DFT results

- rhombohedral FeF<sub>3</sub>, double counting: following, kelvin: 600: PBEsol+DMFT at 600 K, paramagnetic paramagnet's gap by DMFT 5.6 eV, paramagnet's largest lasting local moment along one axis by DMFT 4.8 μB, largest instantaneous local moment along one axis by DMFT 4.82 μB
- YFe2Co3 (P6/mmm), double counting: fixed, kelvin: 600: PBEsol+DMFT at 600 K with a fixed double counting, paramagnetic paramagnet's gap by DMFT 0.0 eV, paramagnet's largest lasting local moment along one axis by DMFT 2.0 μB, largest instantaneous local moment along one axis by DMFT 2.44 μB
- MnLaGe<sub>3</sub> (P6<sub>3</sub>/mmc, no. 194), double counting: fixed, kelvin: 600: PBEsol+DMFT at 600 K with a fixed double counting, paramagnetic paramagnet's gap by DMFT 0.0 eV, lasting local moment by DMFT 2.7 μB, instantaneous local moment by DMFT 3.08 μB
- zinc-blende CoO, double counting: following, kelvin: 600: PBEsol+DMFT at 600 K, paramagnetic paramagnet's gap by DMFT 2.7 eV, paramagnet's largest lasting local moment along one axis by DMFT 2.8 μB, largest instantaneous local moment along one axis by DMFT 2.87 μB
- FeCrHf<sub>2</sub>Ge<sub>2</sub> (P2<sub>1</sub>/m, no. 11), double counting: fixed, kelvin: 600: PBEsol+DMFT at 600 K with a fixed double counting, paramagnetic paramagnet's gap by DMFT 0.0 eV, lasting local moment by DMFT 1.6 μB, instantaneous local moment by DMFT 2.62 μB
- Co<sub>7</sub>Nb (Fm-3m, no. 225), u: 9.5, j: 1.21, double counting: fixed, kelvin: 600: PBEsol+DMFT at 600 K with U = 9.5 eV, J = 1.21 eV and a fixed double counting, paramagnetic paramagnet's gap by DMFT 0.0 eV, mass enhancement by DMFT 3.6, electronic heat capacity coefficient γ by DMFT, per formula unit 134.7 mJ/(mol K²), paramagnet's largest lasting local moment along one axis by DMFT 1.5 μB, largest instantaneous local moment along one axis by DMFT 2.27 μB
- NiCo (R-3m, no. 166), u: 6.5, double counting: fixed, kelvin: 600: PBEsol+DMFT at 600 K with U = 6.5 eV and a fixed double counting, paramagnetic paramagnet's gap by DMFT 0.0 eV, mass enhancement by DMFT 1.9, electronic heat capacity coefficient γ by DMFT, per formula unit 27.8 mJ/(mol K²), paramagnet's largest lasting local moment along one axis by DMFT 0.7 μB, largest instantaneous local moment along one axis by DMFT 1.62 μB
- TiOI (Pmmn), double counting: following, kelvin: 600: PBEsol+DMFT at 600 K, paramagnetic paramagnet's gap by DMFT 0.4 eV, paramagnet's largest lasting local moment along one axis by DMFT 1.0 μB, largest instantaneous local moment along one axis by DMFT 1.37 μB
- TcLi<sub>2</sub>O<sub>3</sub> (C2/c, no. 15), double counting: following, kelvin: 600: PBEsol+DMFT at 600 K, paramagnetic paramagnet's gap by DMFT 1.2 eV, paramagnet's largest lasting local moment along one axis by DMFT 2.6 μB, largest instantaneous local moment along one axis by DMFT 2.82 μB
- ThMn<sub>7</sub>O<sub>12</sub> (Im-3, no. 204), double counting: following, kelvin: 600: PBEsol+DMFT at 600 K, paramagnetic paramagnet's gap by DMFT 0.0 eV, paramagnet's largest lasting local moment along one axis by DMFT 4.1 μB, largest instantaneous local moment along one axis by DMFT 4.17 μB
- GaAuFe<sub>6</sub> (R-3m, no. 166), double counting: fixed, kelvin: 600: PBEsol+DMFT at 600 K with a fixed double counting, paramagnetic paramagnet's gap by DMFT 0.0 eV, paramagnet's largest lasting local moment along one axis by DMFT 2.4 μB, largest instantaneous local moment along one axis by DMFT 2.64 μB
- MnNbP (Pnma, no. 62), double counting: fixed, kelvin: 600: PBEsol+DMFT at 600 K with a fixed double counting, paramagnetic paramagnet's gap by DMFT 0.0 eV, mass enhancement by DMFT 3.1, electronic heat capacity coefficient γ by DMFT, per formula unit 38.9 mJ/(mol K²), paramagnet's largest lasting local moment along one axis by DMFT 1.4 μB, largest instantaneous local moment along one axis by DMFT 2.34 μB